P-3m1 MgCl2(0001) on Pnma GeSe(100) | r2SCAN+rVV10 | work of separation (WoS): 0.216 J/m^2 | shortest nearest-neighbour distance across the interface: 3.51 angstrom | interface dipole potential: -0.0997 eV
Sc4PtAl3 in P4/mmm | r2SCAN | shear modulus G: 45.7 GPa | Young modulus: 118 GPa | Poisson's coefficient ν: 0.29 | mass density: 5.04 g/cm3 | bulk modulus (K): 94.3 GPa | universal anisotropy index A^U: 3.2
MgZn7O8 in P3m1 | DD-r2SCANH with spin-orbit coupling | calculated bandgap energy: 3.76 eV
C22H24N6O12Zn2 in P-1 | r2SCAN+rVV10 shifted to the HSE06 gap | refractive index at 589 nm in a direction 24° from the a axis: 1.53 | 589 nm index of refraction with vibration direction nearly normal to (001): 1.84 | refractive index for 589 nm light polarised at an angle of 42° to the b-axis: 1.87
Sr3Hg2In9 in Immm | Eliashberg theory (on r2SCAN's linear response, with PBEsol's spin-orbit correction) | γ (r2SCAN, with SOC correction if any): 16.12 mJ/(mol K²) | anisotropic Eliashberg Tc (r2SCAN, with any spin-orbit correction): 0.9 K | λep: 0.57 | Tc from the isotropic Eliashberg equations using r2SCAN with any SOC correction applied: 0.8 K | clean-limit London penetration depth (r2SCAN, with any spin-orbit correction): 80 nm | r2SCAN superconducting coherence length in the clean limit, including any spin-orbit correction: 637 nm
Ga4Al2P3As3 in P-4m2, +3% uniaxial strain along [100] | r2SCAN | softest optical mode frequency at q = 0 (negative if unstable): 62.00 cm^-1 | mean high-frequency relative permittivity: 9.551 | static refractive index n(0) averaged over directions: 3.091
C14H16Ag2F6N6O8S2 in C2/m, (20-1) surface, ending in F over C, 2 F, 2 O, S, 2 H, OH, O, H, 2 H, CH2 and 3 C, from the bulk band edges | HSE06 | surface ionization energy: 6.72 eV
RbCu2TaTe4 in Ama2 | HSE06+SOC | equilibrium electron-hole pair density of the undoped crystal at 900 K: 7.3e+15 cm^-3
Ag2InGaO4 in P-3m1 | HSE06 | magnetic moment per atom: 0.00 μ_B/atom
K2AgAs in Cmcm | r2SCAN+rVV10 | 44 component of the elastic stiffness tensor in Voigt notation: 23.3 GPa | 55 component of the elastic stiffness tensor in Voigt notation: 8.4 GPa | 66 component of the elastic stiffness tensor in Voigt notation: 7.0 GPa
Ba3SrOs2O9 in P-3m1 | r2SCAN | VB1–VB2 splitting in the spin channel of the VBM: 0.07 eV
Sc2Ni2Au in P4/mbm | r2SCAN | zz component of the Sc electric-field-gradient tensor in its principal axis system: 2.37 ×10²¹ V/m² | asymmetry parameter η of the Sc EFG tensor: 0.16 | magnitude of e²qQ/h at the Sc site: 12.6 MHz | highest nuclear quadrupole resonance frequency of scandium: 2.70 MHz | zz component of the Ni electric-field-gradient tensor in its principal axis system: 6.64 ×10²¹ V/m² | asymmetry parameter η of the Ni EFG tensor: 0.05
Sr10N5BrCl4 in R-3m | r2SCAN | energy spacing of the two uppermost valence bands: 0.00 eV
C11H16N2O3 in P-1 | HSE06 | calculated minimum direct band gap: 4.87 eV | calculated Eg (with SOC): 4.84 eV
PdGaSb in P4_2/mmc | r2SCAN | number of electrons in occupied 5s states per Sb atom: 1.6 | centroid of the occupied Sb 5s PDOS (EF = 0): -9.61 eV | number of electrons in occupied 5p states per Sb atom: 3.1 | centroid of the occupied Sb 5p PDOS (EF = 0): -4.00 eV
SrMg(SO4)2 in R-3 | r2SCAN | calculated bandgap energy: 7.07 eV
V5O12 in P21/c | r2SCAN+U | number of electrons in occupied 3d states per V atom: 2.9 | vanadium 3d band centre (filled states only, valence band top at zero): -4.57 eV | number of electrons in occupied 2p states per O atom: 4.7 | oxygen 2p band centre (filled states only, valence band top at zero): -3.68 eV
WCoPt6 in Fmmm | EAM (force field) | V/N: 14.8 Å³/atom
CuAuF5 in C2/c, substitutional O on the F site (next to 1 Au), 1 in 20 | r2SCAN+rVV10 (remark: doubtful: it includes the strain energy of another functional's geometry) | substitution energy: 2.56 eV
Pm-3m BaZrO3(100) on R-3m Ba3V2O8(0001) | r2SCAN+rVV10 with HSE06 band edges | VBO (BaZrO3 relative to Ba3V2O8): 1.28 eV | CBO (BaZrO3 relative to Ba3V2O8): 0.617 eV
Ca2N/1L-α-In2Se3 (tetrahedral In down) contact | r2SCAN+rVV10 with HSE06 band edges (remark: the sheet didn't stay whole; this method failed a lab check: a barrier's change between two contacts, against spectra) | n-type Schottky barrier height: 0.632 eV | p-type Schottky barrier height: 0.906 eV
GaAl2Sb3 in Cc, substitutional Mg on the Al site, site 4a at 0.0 0.42 1.0, in the growth that favours it most | r2SCAN+rVV10 with HSE06 band edges | formation energy (EF = Eg/2): 0.18 eV
YbPd2Ge2 in I4/mmm | r2SCAN | compression modulus: 105 GPa
La3IrIn in P2_1/m | r2SCAN (remark: metallic, and in good metals electrons carry most of the heat) | ratio of bulk modulus to shear modulus: 2.86 | longitudinal sound velocity vL: 2.82 km/s | shear wave velocity: 1.38 km/s | average acoustic velocity: 1.55 km/s | ΘD: 146 K | minimum lattice thermal conductivity: 0.31 W/mK